- Cu4FeGe2S7 (C2): r2SCAN shear modulus 35.9 GPa, Young's modulus 94.2 GPa, Poisson ratio 0.31, density 4.40 g/cm³, hydrostatic bulk modulus 82.5 GPa, universal anisotropy index 0.90 [measured: density 4.35 g/cm³ (monoclinic, X-ray density)]
- hexagonal antiperovskite Ba3SbN (P63/mmc), Sb vacancy, in the growth that favours it most: r2SCAN+rVV10 with HSE06 band edges (remark: further charges may be stable) formation energy with Fermi level in mid gap 0.05 eV